DFT results

## YScN2 [P4/mmm]
r2SCAN + spin-orbit coupling results
remark: The undoped crystal's own electrons and holes change the coefficient by 10 μV/K or more up to 10¹⁹ per cm³ at 600 K and up to 10¹⁹ at 900 K, and the second set's often at heavier doping and lower temperature too. Those values, of which some even have their sign reversed, hang on the gap, and on giving electrons and holes the same relaxation time. r2SCAN usually makes a gap too narrow. HSE06 gives these bands a gap of 0.97 eV
undoped Seebeck coefficient with scattering by density of states (300 K): -402 μV/K
undoped Seebeck coefficient with scattering by density of states (600 K): -264 μV/K
undoped Seebeck coefficient with scattering by density of states (900 K): -207 μV/K

## MgBeSn2As4 [I-4, no. 82]
r2SCAN + spin-orbit coupling results
remark: The undoped crystal's own electrons and holes change the coefficient by 10 μV/K or more up to 10¹⁸ per cm³ at 900 K, and the second set's often at heavier doping and lower temperature too. Those values hang on the gap, and on giving electrons and holes the same relaxation time. r2SCAN usually makes a gap too narrow. HSE06 gives these bands a gap of 1.20 eV
undoped Seebeck coefficient with scattering by density of states (600 K): -496 μV/K
undoped Seebeck coefficient with scattering by density of states (900 K): -347 μV/K

## LaCuTeS [P2_1/c, no. 14]
HSE06 + spin-orbit coupling results
undoped Seebeck coefficient with scattering by density of states (600 K): 4 μV/K
undoped Seebeck coefficient with scattering by density of states (900 K): -68 μV/K

## Cd2OS [Cmc2_1, no. 36]
r2SCAN + spin-orbit coupling results
remark: The undoped crystal's own electrons and holes change the coefficient by 10 μV/K or more up to 10¹⁸ per cm³ at 600 K and up to 10¹⁹ at 900 K, and the second set's often at heavier doping and lower temperature too. Those values, of which some even have their sign reversed, hang on the gap, and on giving electrons and holes the same relaxation time. r2SCAN usually makes a gap too narrow. HSE06 gives these bands a gap of 1.06 eV
undoped Seebeck coefficient with scattering by density of states (300 K): -750 μV/K
undoped Seebeck coefficient with scattering by density of states (600 K): -355 μV/K
undoped Seebeck coefficient with scattering by density of states (900 K): -230 μV/K

## Cu4SiP8 [I41/a]
r2SCAN + spin-orbit coupling results
remark: The undoped crystal's own electrons and holes change the coefficient by 10 μV/K or more up to 10¹⁸ per cm³ at 900 K, and the second set's often at heavier doping and lower temperature too. Those values hang on the gap, and on giving electrons and holes the same relaxation time. r2SCAN usually makes a gap too narrow. HSE06 gives these bands a gap of 1.91 eV
undoped Seebeck coefficient with scattering by density of states (900 K): -398 μV/K

## BaCuSeF [P4/nmm, no. 129]
r2SCAN + spin-orbit coupling results
undoped Seebeck coefficient with scattering by density of states (900 K): -912 μV/K

## AgScSe2 [P-3m1, no. 164]
r2SCAN + spin-orbit coupling results
remark: The undoped crystal's own electrons and holes change the coefficient by 10 μV/K or more up to 10¹⁸ per cm³ at 900 K, and the second set's often at heavier doping and lower temperature too. Those values hang on the gap, and on giving electrons and holes the same relaxation time. r2SCAN usually makes a gap too narrow. HSE06 gives these bands a gap of 1.38 eV
undoped Seebeck coefficient with scattering by density of states (600 K): 667 μV/K
undoped Seebeck coefficient with scattering by density of states (900 K): 434 μV/K

## CsAg3Se2 [C2/m, no. 12]
r2SCAN + spin-orbit coupling results
remark: The undoped crystal's own electrons and holes change the coefficient by 10 μV/K or more up to 10¹⁸ per cm³ at 600 K and up to 10¹⁹ at 900 K, and the second set's often at heavier doping and lower temperature too. Those values, of which some even have their sign reversed, hang on the gap, and on giving electrons and holes the same relaxation time. r2SCAN usually makes a gap too narrow. HSE06 gives these bands a gap of 0.94 eV
undoped Seebeck coefficient with scattering by density of states (300 K): -813 μV/K
undoped Seebeck coefficient with scattering by density of states (600 K): -408 μV/K
undoped Seebeck coefficient with scattering by density of states (900 K): -273 μV/K

## ZnIn2Te4 [I-4, no. 82]
r2SCAN + spin-orbit coupling results
undoped Seebeck coefficient with scattering by density of states (600 K): -844 μV/K
undoped Seebeck coefficient with scattering by density of states (900 K): -491 μV/K

## AgCdAlTe3 [Cm, no. 8]
r2SCAN + spin-orbit coupling results
remark: The undoped crystal's own electrons and holes change the coefficient by 10 μV/K or more up to 10¹⁸ per cm³ at 900 K, and the second set's often at heavier doping and lower temperature too. Those values hang on the gap, and on giving electrons and holes the same relaxation time. r2SCAN usually makes a gap too narrow. HSE06 gives these bands a gap of 1.22 eV
undoped Seebeck coefficient with scattering by density of states (600 K): -723 μV/K
undoped Seebeck coefficient with scattering by density of states (900 K): -477 μV/K

## CaGe3S4 [Cmcm, no. 63]
HSE06 + spin-orbit coupling results
undoped Seebeck coefficient with scattering by density of states (600 K): 638 μV/K
undoped Seebeck coefficient with scattering by density of states (900 K): 509 μV/K

## LaTiGe3 [P6_3/mmc, no. 194]
r2SCAN + spin-orbit coupling results
remark: The undoped crystal's own electrons and holes change the coefficient by 10 μV/K or more up to 10²¹ per cm³ at 300 K, up to 10²¹ at 600 K and up to 10²¹ at 900 K, and the second set's often at heavier doping and lower temperature too. Those values, of which some even have their sign reversed, hang on the overlap, and on giving electrons and holes the same relaxation time. HSE06 gives these bands no gap
undoped Seebeck coefficient with scattering by density of states (300 K): 3 μV/K
undoped Seebeck coefficient with scattering by density of states (600 K): 16 μV/K
undoped Seebeck coefficient with scattering by density of states (900 K): 28 μV/K

## Ag2HgGeTeSe3 [Cm, no. 8]
r2SCAN + spin-orbit coupling results
remark: The undoped crystal's own electrons and holes change the coefficient by 10 μV/K or more up to 10¹⁹ per cm³ at 300 K, up to 10²⁰ at 600 K and up to 10²⁰ at 900 K, and the second set's often at heavier doping and lower temperature too. Those values, of which some even have their sign reversed, hang on the gap, and on giving electrons and holes the same relaxation time. r2SCAN usually makes a gap too narrow. HSE06 gives these bands a gap of 0.35 eV
undoped Seebeck coefficient with scattering by density of states (300 K): -100 μV/K
undoped Seebeck coefficient with scattering by density of states (600 K): -59 μV/K
undoped Seebeck coefficient with scattering by density of states (900 K): -43 μV/K

## SrSn2As2 [R-3m]
HSE06 + spin-orbit coupling results
undoped Seebeck coefficient with scattering by density of states (300 K): -5 μV/K
undoped Seebeck coefficient with scattering by density of states (600 K): 33 μV/K
undoped Seebeck coefficient with scattering by density of states (900 K): 40 μV/K

## Bi3O2S3 [I4/mmm, no. 139]
r2SCAN + spin-orbit coupling results
remark: The undoped crystal's own electrons and holes change the coefficient by 10 μV/K or more up to 10¹⁹ per cm³ at 300 K, up to 10²⁰ at 600 K and up to 10²¹ at 900 K, and the second set's often at heavier doping and lower temperature too. Those values, of which some even have their sign reversed, hang on the gap, and on giving electrons and holes the same relaxation time. r2SCAN usually makes a gap too narrow. HSE06 gives these bands a gap of 0.36 eV
undoped Seebeck coefficient with scattering by density of states (300 K): -259 μV/K
undoped Seebeck coefficient with scattering by density of states (600 K): -168 μV/K
undoped Seebeck coefficient with scattering by density of states (900 K): -126 μV/K

## K4ZnAs2 [R-3m]
HSE06 + spin-orbit coupling results
undoped Seebeck coefficient with scattering by density of states (900 K): -727 μV/K